DFT results

KBiO3 [I4/mcm] by Meep, on r²SCAN → 248 nm extinction ratio as a wire-grid polarizer 19.2 dB, wire-grid transmittance T at λ = 248 nm 51 %
β-NbON, gap: HSE06, wavelength: 248, period: 100, width: 30, height: 150 by an index that was given by hand (remark: with an index that was given by hand) → 248 nm extinction ratio as a wire-grid polarizer 56.4 dB, wire-grid transmittance T at λ = 248 nm 41 %, film refractive index at 248 nm 2.80, extinction coefficient κ of the film at a wavelength of 248 nm 1.64
triclinic Sr5La19Bi3S29 [P1], gap: HSE06, wavelength: 248, period: 100, width: 30, height: 150 by Meep, on r²SCAN with the gap of HSE06 → 248 nm extinction ratio as a wire-grid polarizer 51.8 dB, wire-grid transmittance T at λ = 248 nm 41 %
tetragonal Bi4O4TeCl2 [I4/mmm], gap: HSE06, wavelength: 248, period: 100, width: 30, height: 150 by Meep, on r²SCAN with the gap of HSE06 → 248 nm extinction ratio as a wire-grid polarizer 37.6 dB, wire-grid transmittance T at λ = 248 nm 43 %